{"compound": "NiK2O2", "space_group": "I4/mmm", "method": "HSE06", "conventional cell volume (10 atoms) [Å³]": 202.0}
{"compound": "Co6Ir6MoNb3", "space_group": "Imm2", "method": "GGA-PBEsol", "conventional cell volume [Å³]": 422.5, "number of atoms in the cell": 32}